Cr₃Te₂Se₂ [C2/m] by r2SCAN → net moment 10.00 μB/formula unit
FePt2Ga [I4/mmm] by r2SCAN → total spin moment 3.49 μB/formula unit
Ni₄As₃P₅ [R3] by PBEsol → net magnetic moment 0.00 μB per formula unit
YbLu2ScO6 [R3] by r2SCAN → net moment 1.0 μB/formula unit
Y3RhGe2 [Pnma] by r2SCAN → total magnetic moment per formula unit 0.37 μB
Tc₃SnAs₆ [Cmce] by r2SCAN+rVV10 → total magnetic moment per formula unit 0.00 μB
Li₅Cu₂Fe₅O₁₂ [Imm2] by r2SCAN+U+rVV10 → magnetic moment per formula unit 0.00 μB
Ge₂Te₂S [Cmc2₁] by r2SCAN+rVV10 → net magnetic moment 0.00 μB per formula unit
PaOs3B [P-6m2] by r2SCAN+rVV10 → net magnetic moment 0.00 μB per formula unit
MgIn₉ [R-3m] by r2SCAN+rVV10 → magnetic moment 0.00 μB per formula unit
Ca₄Rh₇As₆ [Im-3m] by r2SCAN → net moment per formula unit 0.00 μB
CsPtPb [P21/m] by PBEsol → total spin moment 0.00 μB/formula unit
LaY₂CoNiZnSi₅S [Pmmn] by r2SCAN → total spin moment per formula unit 0.00 μB
BaAlH₅ [Pna2₁] by r2SCAN → total magnetic moment 0.00 μB/formula unit
CrF3 [R-3c] by r2SCAN-L (remark: in its own antiferromagnetic order) → magnetic moment per formula unit 0.00 μB
KAgVF6 [F-43m] by HSE06 (remark: another spin order may be lower) → total spin moment 1.00 μB per formula unit